Computed values

TiBi2FeO6 (space group R-3), +3% biaxial strain in the (0001) plane
functional: r2SCAN
strain normal to the (0001) plane: -1.407 %